At the HSE06 hybrid DFT level, ZrSnSe3Te (space group P3m1, No. 156) shows a DOS within ~0.2 eV of EF of 0.119 states/eV per atom.
According to HSE06 hybrid DFT, the (311) surface of L12 FePd3 (slab thickness = 4.6 Å) (remark: doubtful: the cells may be in different spin or electronic states, so their differences needn't come from the stated change) has a DOS within ~0.2 eV of EF of 0.257 states/eV per atom, a degree of spin polarisation around EF of -16.41 % and a highest spin moment of any atom of 3.852 Bohr magnetons.
According to BLYP, FeIr4 (space group R-3m, No. 166) has a DOS within ~0.2 eV of EF of 1.014 states/eV per atom, a degree of spin polarisation around EF of -7.56 % and a highest spin moment of any atom of 2.561 Bohr magnetons.
According to r2SCAN meta-GGA, YRh2B2C (space group I4/mmm, No. 139) has a DOS within ~0.2 eV of EF of 0.321 states/eV per atom, a polarization-averaged intraband plasma energy of 4.660 eV, an in-plane Drude plasma frequency of 4.801 eV, an intraband plasma energy for polarisation parallel to the c axis of 4.363 eV, a directionally averaged resistivity–mean free path product of 13.59 10⁻¹⁶ Ω m² and an in-plane ρλ product of 12.91 10⁻¹⁶ Ω m².
According to r²SCAN+SOC, CaInSb (space group P63/mmc) (at 2 GPa) has a DOS within ~0.2 eV of EF of 0.449 states/eV per atom.
At the mBEEF level, the (100) surface of NbWMo4 (space group Cmm2, No. 35) (slab thickness = 7.9 Å) shows a DOS within ~0.2 eV of EF of 0.838 states/eV per atom.
According to HSE12, RhPd (space group P-6m2, No. 187) (remark: doubtful: a missing or small moment may come from starting with too little spin, or none) has a DOS within ~0.2 eV of EF of 0.828 states/eV per atom and a Fermi velocity averaged over the Fermi surface of 5.724 10⁵ m/s.
At the WC level, Sr4Tl2Ge2BiAs (space group Pm) shows a DOS within ~0.2 eV of EF of 0.137 states/eV per atom.
According to HSE06 hybrid DFT, LaPdMnGe2 (space group I-4m2, No. 119) has a DOS within ~0.2 eV of EF of 0.241 states/eV per atom, a degree of spin polarisation around EF of 13.08 %, a shear modulus (VRH average) of 56.68 GPa, a Hill Young's modulus EH of 142.2 GPa, a C11 of 169.9 GPa and a C12 of 54.40 GPa.
According to HSEsol+SOC, Nb2PtPd (space group P4/mmm, No. 123) has a DOS within ~0.2 eV of EF of 0.474 states/eV per atom.
According to r2SCAN meta-GGA, RuSb (space group Pnma, No. 62) (+2.4% isotropic strain within the (010) plane) has a DOS within ~0.2 eV of EF of 0.780 states/eV per atom, an energy difference ΔE with respect to the unstrained lattice of 6.666 meV/atom and an average in-plane normal stress (+ tensile, − compressive) of 2.278 GPa.
According to LDA (VWN), LaPdCuZn (space group R3m, No. 160) has a DOS within ~0.2 eV of EF of 0.617 states/eV per atom and a Fermi velocity averaged over the Fermi surface of 4.876 10⁵ m/s.